First-principles data

| formula | symmetry | system | functional | remark | result |
|---|---|---|---|---|---|
| Ac2TiN3H | Immm | - | DFT-r2SCAN | - | E_hull 4 meV per atom; energy of cohesion 5.43 eV/atom; crystal density 8.65 g/cm³; DFT+SOC formation energy -1.365 eV/atom |
| Ba2Zr7O16 | R-3 | (0001) surface, ending in 3 O over 3 Zr, from the bulk band edges | DFT-HSE06 | - | surface electron affinity 1.95 eV |
| amorphous C56B30N14 at 2.801 g/cm³ | - | - | r2SCAN+rVV10 | a learned potential made the glass; this method failed its lab check; its conductivities tend to be low | AF thermal conductivity at 100 K 0.462 W m-1 K-1; AF thermal conductivity at 150 K 0.875 W m-1 K-1; AF thermal conductivity at 200 K 1.29 W m-1 K-1; AF thermal conductivity at 250 K 1.67 W m-1 K-1; AF thermal conductivity at 400 K 2.45 W m-1 K-1; AF thermal conductivity at 500 K 2.76 W m-1 K-1 |
| BaRh2Si9 | No. 15 | - | HSE06 + SOC | - | relaxation-time-normalized electrical conductivity of the undoped crystal at 300 K 0.0045 ×10¹⁸ per Ω m s; relaxation-time-normalized electrical conductivity of the undoped crystal at 600 K 0.32 ×10¹⁸ per Ω m s; relaxation-time-normalized electrical conductivity of the undoped crystal at 900 K 1.7 ×10¹⁸ per Ω m s |
| PrZn11 | No. 141 | - | DFT-r2SCAN | - | maximum ρλ over the transport axes 25.3 ×10⁻¹⁶ Ω m² |
| YPt3(110) [Pm-3m] deposited on InGaP2(100) [P-4m2] [zincblende (110)] | - | - | r2SCAN+rVV10 with HSE06 band edges | this method failed a lab check: a barrier's change between two metals on one substrate | n-type SBH 0.67 eV; p-type SBH 1.11 eV |
| Sc2ZrP3 | No. 62 | - | DFT-r2SCAN | - | imaginary part of the dielectric constant due to interband transitions at 3 eV 13; imaginary part of the dielectric constant due to interband transitions at 5 eV 9.7 |
| Cu2C4N2H4IBr | P1 | - | PBEsol+D3 | - | alloy formation enthalpy from the P-1 parent compounds CuC2NH2Br and CuC2NH2I 3.977 meV per atom |
| fluorite-type PtGa2 | No. 225 | - | PBEsol + SOC | - | superconducting critical temperature T_c at μ* = 0.10 2.6 K; superconducting critical temperature T_c at μ* = 0.16 1.2 K |
| Y2Pd4CuGa3 | No. 115 | - | DFT-r2SCAN | - | incompressibility 120 GPa |
| PbGeO3 | R-3 | - | G0W0 from r2SCAN | - | offset of the lowest direct bandgap above the fundamental bandgap in one-shot GW before excitonic corrections 0.19 eV |
| Rb2W2O7 | P21/c | - | DFT-r2SCAN | - | effective mass m_n* for electrons 2° away from [10−1] 1.0 mₑ; effective mass m_n* for electrons 26° away from [101] 1.2 mₑ |
| Li4EuN2 | No. 141 | - | DFT-r2SCAN | - | Fermi-level DOS projected onto Eu 5d orbitals (per eV per Eu atom) 0.012; Fermi-level DOS projected onto Eu 4f orbitals (per eV per Eu atom) 0.71; Fermi-level DOS projected onto N 2p orbitals (per eV per N atom) 0.009 |
| BaMgPd2Ga2 | No. 164 | - | DFT-r2SCAN | - | Fermi-level DOS projected onto Ba 5d orbitals (per eV per Ba atom) 0.56; Fermi-level DOS projected onto Pd 4d orbitals (per eV per Pd atom) 0.23; Fermi-level DOS projected onto Ga 4s orbitals (per eV per Ga atom) 0.052; Fermi-level DOS projected onto Ga 4p orbitals (per eV per Ga atom) 0.81 |
| KBaHg6 | No. 187 | - | DFT-r2SCAN | - | average volume per atom 30.0 Å³/atom |
| Tl2ZrSe3 | No. 11 | - | r2SCAN+rVV10 | - | average Bader charge of Tl 0.56 e; average Bader charge of Zr 2.02 e; average Bader charge of Se -1.05 e |
| Sr8As5H | No. 82 | - | r2SCAN+rVV10 | - | EFG tensor eigenvalue V_zz for H -0.049 ×10²¹ V/m²; EFG asymmetry parameter η at the H site 0.00; H quadrupolar coupling constant C_Q (absolute value) 0.0034 MHz; highest NQR transition frequency for H 0.0025 MHz |
| ordered Mg0.5Cd0.5Te | No. 122 | substitutional Dy impurity at the Cd site (DyCd), Δμ at the growth limit of lowest defect ΔH_f | r2SCAN+rVV10 with HSE06 band edges | - | energy of defect formation with the Fermi level at the gap centre 0.99 eV |
| Ca3Ga4Ge4 | No. 12 | - | DFT-r2SCAN | - | calculated band gap 0.00 eV |
| Ru2CuAl6 | P-3m1 | - | DFT-HSE06 | - | average volume per atom 16.3 Å³/atom |
| K2SrAsS4 | No. 1 | - | r2SCAN+rVV10 | - | energy offset between the first and second valence bands 0.06 eV |
| LiFeGe2O6 | No. 15 | - | r2SCAN+U | - | frequency of the lowest-lying optic mode at the zone centre 86 cm^-1 |
| Hg3AsS4Cl | No. 186 | - | DFT-r2SCAN | - | square of the largest thickness-shear coupling factor k 1.3 %; maximum clamped-film piezoelectric constant e_31,f 0.07 C/m2; energy-harvesting figure of merit FOM_max 0.06 GPa |
| Cs3SmHo2S6 | C2/m | - | r2SCAN+rVV10 | - | formation energy -2.17 eV/atom |